| Formula | Symmetry | Method | Result |
|---|---|---|---|
| C16 Zr<sub>2</sub>Ni | I4/mcm | DFT-r2SCAN | unit cell volume 219.4 Å³; number of formula units Z 4 |
| SnZnTe2 | I4/mcm | PET-OMAD-S (machine-learned potential) | unit cell volume (16 atoms) 410.4 Å³; volume per atom 25.65 Å³ |